Na3YF6 (space group R3)
functional: LDA
net magnetic moment: 0.00 μB per formula unit

CsYMo2O8 (space group P2/c)
functional: r²SCAN+rVV10
total spin moment per formula unit: 0.00 μB

Mn2SeTe (space group P-6m2)
functional: AM05
net magnetic moment: 0.00 μB per formula unit

RbCo3O6 (space group C2/m)
functional: r2SCAN
total spin moment: 0.00 μB per formula unit

Ir2RhCo3 (space group P3m1)
functional: r2SCAN
remark: another spin order may be lower
magnetic moment: 6.45 μB/formula unit

Ti2MoB4 (space group Imm2)
functional: r2SCAN
total spin moment per formula unit: 0.00 μB

MnPd (space group P4/mmm)
functional: rMS-RPBEl
magnetic moment: 0.00 μB per formula unit

YCCl (space group C2/m)
functional: r²SCAN+rVV10
magnetic moment: 0.00 μB/formula unit

CuMg2InSe4 (space group I-42m)
functional: r²SCAN+rVV10
net magnetic moment: 0.00 μB per formula unit

HoPd2Si (space group Pnma)
functional: r2SCAN
remark: 4f moments left out
magnetic moment: 0.00 μB per formula unit

Cu2CdSnTe3S (space group Cm)
functional: HSE06+D3
total magnetic moment per formula unit: 0.00 Bohr magnetons

LuCl3 (space group R-3c)
functional: r²SCAN0
net magnetic moment: 0.00 μB per formula unit

SmPd2Zn2 (space group I4/mmm)
functional: r2SCAN
remark: another spin order may be lower
total magnetic moment: 6.01 μB/formula unit

As2Se2S (space group Pnma)
functional: r²SCAN+rVV10
magnetic moment: 0.00 μB/formula unit

YHf7Pd16Sn8 (space group Fm-3m)
functional: r2SCAN
net magnetic moment: 0.00 μB/formula unit

Na2GeSiS4 (space group Pmn21)
functional: HSE06
total spin moment: 0.00 μB per formula unit